DFT results

Task: estimate the HSE06 hybrid DFT result for SbP3Se9 (Cc).
Answer: calculated energy band gap 1.83 eV

Q: What does r2SCANh give for CdI2-type magnesium iodide (P-3m1)?
A: The calculated energy band gap is 4.80 eV.

Q: What does HSE06 hybrid DFT give for rhombohedral CdCr2VO6 (R3) (R3 order with 12% unlike pairs)?
A: The calculated energy band gap is 0.00 eV.

Q: What does HSE06 hybrid DFT give for cubic MnIrCoGe (F-43m) (at 3 GPa)?
A: The calculated energy band gap is 0.00 eV.

Task: estimate the SOGGA11-X result for orthorhombic YO2 (Immm).
Answer: calculated energy band gap 7.29 eV

Task: estimate the HSE06 hybrid DFT result for trigonal ordered Cs1.5Na1.5As (P3m1).
Answer: calculated energy band gap 0.20 eV

Q: What does HSE06 hybrid DFT give for Na2SrPbCl6 (R3)?
A: The calculated energy band gap is 5.30 eV.

Q: What does HSE06@PBE give for hexagonal magnesium indium sulfide (MgIn2S4) (P6_3mc) (+1% uniaxial strain along [1-100], other dimensions held)?
A: The calculated energy band gap is 1.41 eV.

Task: estimate the HSE06 hybrid DFT result for the (101) surface plane of tetragonal YB2C2 (I4/mcm) (6.4 Å film).
Answer: calculated energy band gap 0.00 eV
Experiment gives bulk YB2C2 (phase not stated) a band gap of 0 eV (a metal, no gap).

Q: What does GGA-PBEsol give for hexagonal MoVSe4 (P-6m2)?
A: The calculated energy band gap is 0.00 eV.

Q: What does HSE06 hybrid DFT give for monoclinic Rb3La2PmSe6 (C2/m) (remark: 4f levels left out)?
A: The calculated energy band gap is 2.89 eV.

Task: estimate the HSE06 hybrid DFT result for Y2Mn2O7 (Fd-3m).
Answer: calculated energy band gap 2.71 eV

Q: What does HSE06 hybrid DFT give for trigonal cerium(IV) molybdate (CeMo2O8) (P-3m1)?
A: The calculated energy band gap is 3.66 eV.

Task: estimate the HSE06 hybrid DFT result for rhombohedral TlAg2YBr6 (R3).
Answer: calculated energy band gap 3.55 eV

Task: estimate the DFT-LDA result for zinc-blende ZnSe (F-43m) (+3.6% shear strain between [110] and [001]).
Answer: calculated energy band gap 1.12 eV
As measured, unstrained ZnSe (F-43m) has a band gap of 2.7 eV (bulk).

Q: What does optB86b-vdW give for monoclinic PtPdSe4 (C2/m)?
A: The calculated energy band gap is 0.00 eV.

Q: What does r2SCAN meta-GGA give for Ti4O3N2 (C2)?
A: The calculated energy band gap is 0.00 eV.

Task: estimate the GW (G0W0 from r2SCAN) result for rhombohedral Sc3Ga3WO12 (R3).
Answer: calculated energy band gap 5.16 eV

Task: estimate the SOGGA result for Ga2Al4P3As3 (P-4m2).
Answer: calculated energy band gap 0.96 eV

Q: What does GGA-PBEsol give for trigonal ordered Ge0.375Si0.625C (P3m1)?
A: The calculated energy band gap is 1.35 eV.

Q: What does HSE06 hybrid DFT give for AgCuSn2Te4 (Fmm2)?
A: The calculated energy band gap is 0.00 eV.

Task: estimate the HSE06 hybrid DFT result for tetragonal ZrNi2Si2 (I4/mmm) (-0.75% uniaxial strain along [001]).
Answer: calculated energy band gap 0.00 eV

Q: What does LDA (VWN) give for hexagonal YCuGe (P6_3mc)?
A: The calculated energy band gap is 0.00 eV.

Task: estimate the BLYP+D3(BJ) result for InAl4P5 (R3m).
Answer: calculated energy band gap 1.24 eV